## Ag<sub>5</sub>Au<sub>6</sub>Ga (Immm)
r²SCAN results
unit cell volume (24 atoms): 414.2 Å³

## Mo<sub>2</sub>C (Pbcn)
vdW-DF-cx results
unit cell volume (Z = 4): 147.4 Å³

## B<sub>2</sub>SbP (Pmc2<sub>1</sub>)
HSE results
unit cell volume (Z = 2): 115.3 Å³
volume per atom: 14.42 Å³

## OsGa<sub>2</sub> (Fddd)
PET-MAD-S 1.6 (machine-learned potential) results
unit cell volume: 337.8 Å³
number of atoms in the cell: 24

## Be<sub>2</sub>Cd<sub>2</sub>STe<sub>3</sub> (Pmm2)
BLYP+D4 results
unit cell volume: 205.3 Å³
number of formula units Z: 1

## wurtzite BP (P63mc)
LDA results
unit cell volume (Z = 2): 46.24 Å³

## TiNiCu2 (P21/m)
r2SCAN+rVV10 results
unit cell volume: 97.88 Å³
number of formula units Z: 2

## Zr<sub>7</sub>Te (Fm-3m)
r²SCAN results
unit cell volume: 723.8 Å³
number of formula units Z: 4
volume per atom: 22.62 Å³